1. orthorhombic RaBrCl (space group Pnma): r2SCAN+rVV10 field gradient Vzz (Cl) 1.55 ×10²¹ V/m², field gradient's asymmetry (Cl) 0.09, quadrupole coupling size (Cl) 3.07 MHz, highest NQR line (Cl) 1.54 MHz
2. tetragonal InSc₂YO (space group P4/mmm): r2SCAN field gradient Vzz (In) 3.61 ×10²¹ V/m², field gradient's asymmetry (In) 0.00, quadrupole coupling size (In) 67.4 MHz, highest NQR line (In) 11.2 MHz, field gradient Vzz (O) -0.89 ×10²¹ V/m², field gradient's asymmetry (O) 0.00
3. tetragonal InZn₂Zr (space group P4/mmm): r2SCAN field gradient Vzz (Zr) -2.08 ×10²¹ V/m², field gradient's asymmetry (Zr) 0.00, quadrupole coupling size (Zr) 8.87 MHz, highest NQR line (Zr) 2.66 MHz, field gradient Vzz (Zn) 5.15 ×10²¹ V/m², field gradient's asymmetry (Zn) 0.13
4. tetragonal CuPN₂ (space group I4̄2d): r2SCAN field gradient Vzz (Cu) 4.73 ×10²¹ V/m², field gradient's asymmetry (Cu) 0.00, quadrupole coupling size (Cu) 25.2 MHz, highest NQR line (Cu) 12.6 MHz, field gradient Vzz (P) -0.87 ×10²¹ V/m², field gradient's asymmetry (P) 0.00
5. monoclinic ScSbO₃ (space group C2/c): r2SCAN field gradient Vzz (Sb) -37.1 ×10²¹ V/m², field gradient's asymmetry (Sb) 0.36, quadrupole coupling size (Sb) 487 MHz, highest NQR line (Sb) 143 MHz
6. monoclinic MnBaF₅ (space group C2/c): r2SCAN+U field gradient Vzz (Ba) 2.05 ×10²¹ V/m², field gradient's asymmetry (Ba) 0.23, quadrupole coupling size (Ba) 11.7 MHz, highest NQR line (Ba) 5.89 MHz, field gradient Vzz (Mn) -2.36 ×10²¹ V/m², field gradient's asymmetry (Mn) 0.89
7. monoclinic Al₃Zn₂Ag₄ (space group C2/m): r2SCAN field gradient Vzz (Zn) 1.85 ×10²¹ V/m², field gradient's asymmetry (Zn) 0.51, quadrupole coupling size (Zn) 5.46 MHz, highest NQR line (Zn) 1.56 MHz
8. Lu2NS (space group P63/mmc): r2SCAN field gradient Vzz (Lu) -0.44 ×10²¹ V/m², field gradient's asymmetry (Lu) 0.00, quadrupole coupling size (Lu) 37.3 MHz, highest NQR line (Lu) 7.99 MHz, field gradient Vzz (N) 0.13 ×10²¹ V/m², field gradient's asymmetry (N) 0.00
9. 6H-perovskite Ir₂BiBa₃O₉: r2SCAN field gradient Vzz (Bi) 2.14 ×10²¹ V/m², quadrupole coupling size (Bi) 21.9 MHz, highest NQR line (Bi) 3.62 MHz
10. tetragonal CoMnYGe₂ (space group I4̄m2): r2SCAN field gradient Vzz (Y) -1.61 ×10²¹ V/m², field gradient's asymmetry (Y) 0.00, field gradient Vzz (Mn) -0.59 ×10²¹ V/m², field gradient's asymmetry (Mn) 0.00, quadrupole coupling size (Mn) 4.72 MHz, highest NQR line (Mn) 1.41 MHz
11. monoclinic Be₂FrF₅ (space group C2): r2SCAN field gradient Vzz (Fr) 9.99 ×10²¹ V/m², field gradient's asymmetry (Fr) 0.72, field gradient Vzz (Be) -0.33 ×10²¹ V/m², field gradient's asymmetry (Be) 0.13, quadrupole coupling size (Be) 0.424 MHz, highest NQR line (Be) 0.213 MHz
12. monoclinic GeSeBr (space group C2/m): r2SCAN+rVV10 field gradient Vzz (Br) 54.5 ×10²¹ V/m², field gradient's asymmetry (Br) 0.06, quadrupole coupling size (Br) 407 MHz, highest NQR line (Br) 204 MHz
13. rhombohedral Sc₈CN₃S₃ (space group R3̄m): r2SCAN field gradient Vzz (C) 0.22 ×10²¹ V/m², field gradient's asymmetry (C) 0.00, field gradient Vzz (N) 0.33 ×10²¹ V/m², field gradient's asymmetry (N) 0.73, quadrupole coupling size (N) 0.163 MHz, highest NQR line (N) 0.152 MHz
14. tetragonal Cu₂SrS₂ (space group I4₁/amd): r2SCAN field gradient Vzz (Sr) 0.43 ×10²¹ V/m², field gradient's asymmetry (Sr) 0.00, quadrupole coupling size (Sr) 3.15 MHz, highest NQR line (Sr) 0.524 MHz, field gradient Vzz (Cu) -10.5 ×10²¹ V/m², field gradient's asymmetry (Cu) 0.12
15. trigonal SnCdMgCl₆ (space group P3̄1c): r2SCAN+rVV10 field gradient Vzz (Mg) 0.012 ×10²¹ V/m², field gradient's asymmetry (Mg) 0.00, quadrupole coupling size (Mg) 0.057 MHz, highest NQR line (Mg) 0.017 MHz, field gradient Vzz (Cd) 1.23 ×10²¹ V/m², field gradient's asymmetry (Cd) 0.00
16. Hf2ZrNiRh2Al3 (space group Amm2): r2SCAN field gradient Vzz (Rh) 17.0 ×10²¹ V/m², field gradient's asymmetry (Rh) 0.03
17. monoclinic Rh₂Y₅ (space group C2/c): r2SCAN field gradient Vzz (Rh) 8.84 ×10²¹ V/m², field gradient's asymmetry (Rh) 0.67
18. CaScAu4Ga2 (space group R-3m): r2SCAN field gradient Vzz (Ca) -0.08 ×10²¹ V/m², field gradient's asymmetry (Ca) 0.00, quadrupole coupling size (Ca) 0.075 MHz, highest NQR line (Ca) 0.016 MHz, field gradient Vzz (Sc) -0.16 ×10²¹ V/m², field gradient's asymmetry (Sc) 0.00
19. tetragonal Ag₂ScSb (space group P4/mmm): r2SCAN field gradient Vzz (Sb) 35.9 ×10²¹ V/m², field gradient's asymmetry (Sb) 0.00, quadrupole coupling size (Sb) 472 MHz, highest NQR line (Sb) 142 MHz
20. tetragonal AuRhMn₂N (space group P4/mmm): r2SCAN field gradient Vzz (Mn) -7.87 ×10²¹ V/m², field gradient's asymmetry (Mn) 0.26, quadrupole coupling size (Mn) 62.8 MHz, highest NQR line (Mn) 18.6 MHz
21. orthorhombic Y₅AsP₄ (space group Immm): r2SCAN field gradient Vzz (As) -0.85 ×10²¹ V/m², field gradient's asymmetry (As) 0.37, quadrupole coupling size (As) 6.37 MHz, highest NQR line (As) 3.26 MHz
22. Tm3Ni6Ga2 (space group Im-3m): r2SCAN field gradient Vzz (Ni) -3.19 ×10²¹ V/m², field gradient's asymmetry (Ni) 0.01, quadrupole coupling size (Ni) 12.5 MHz, highest NQR line (Ni) 6.26 MHz, field gradient Vzz (Ga) 5.51 ×10²¹ V/m², field gradient's asymmetry (Ga) 0.00
23. tetragonal thallium gallium diselenide (TlGaSe₂) (space group I4/mcm): r2SCAN+rVV10 field gradient Vzz (Se) -17.2 ×10²¹ V/m², field gradient's asymmetry (Se) 0.79
24. hexagonal VScB₄ (space group P6/mmm): r2SCAN field gradient Vzz (Sc) 1.85 ×10²¹ V/m², field gradient's asymmetry (Sc) 0.00, quadrupole coupling size (Sc) 9.85 MHz, highest NQR line (Sc) 2.11 MHz, field gradient Vzz (V) -0.84 ×10²¹ V/m², field gradient's asymmetry (V) 0.00
25. trigonal NiCdHgF₆ (space group P3̄1c): r2SCAN+U field gradient Vzz (Cd) 3.53 ×10²¹ V/m², field gradient's asymmetry (Cd) 0.00, field gradient's asymmetry (Ni) 0.00
26. Nd4N2Se3 (space group C2/c): r2SCAN field gradient Vzz (N) 0.90 ×10²¹ V/m², field gradient's asymmetry (N) 0.32, quadrupole coupling size (N) 0.444 MHz, highest NQR line (N) 0.369 MHz
27. cubic Sn₄SrBa (space group F4̄3m): r2SCAN field gradient Vzz (Ba) 0.00 ×10²¹ V/m², field gradient Vzz (Sr) 0.00 ×10²¹ V/m², field gradient Vzz (Sn) 10.3 ×10²¹ V/m², field gradient's asymmetry (Sn) 0.00
28. CdGeAsP (space group Cc): r2SCAN field gradient Vzz (As) -18.1 ×10²¹ V/m², field gradient's asymmetry (As) 0.72, quadrupole coupling size (As) 136 MHz, highest NQR line (As) 73.7 MHz, field gradient Vzz (P) -6.85 ×10²¹ V/m², field gradient's asymmetry (P) 0.83
29. tetragonal Ru₃Nb (space group I4/mmm): r2SCAN field gradient Vzz (Nb) -1.51 ×10²¹ V/m², field gradient's asymmetry (Nb) 0.00, quadrupole coupling size (Nb) 11.7 MHz, highest NQR line (Nb) 1.95 MHz
30. orthorhombic Pt₅RhHf₂ (space group Pbam): r2SCAN field gradient Vzz (Rh) -3.99 ×10²¹ V/m², field gradient's asymmetry (Rh) 0.27
31. orthorhombic ZnRhSr₂ (space group Amm2): r2SCAN field gradient Vzz (Rh) 2.72 ×10²¹ V/m², field gradient's asymmetry (Rh) 0.45, field gradient Vzz (Zn) -6.47 ×10²¹ V/m², field gradient's asymmetry (Zn) 0.61, quadrupole coupling size (Zn) 19.1 MHz, highest NQR line (Zn) 5.39 MHz
32. trigonal NpCdLaO₆ (space group P3̄1c): r2SCAN field gradient Vzz (La) -1.19 ×10²¹ V/m², field gradient's asymmetry (La) 0.00, quadrupole coupling size (La) 5.95 MHz, highest NQR line (La) 1.27 MHz, field gradient Vzz (Cd) 5.23 ×10²¹ V/m², field gradient's asymmetry (Cd) 0.00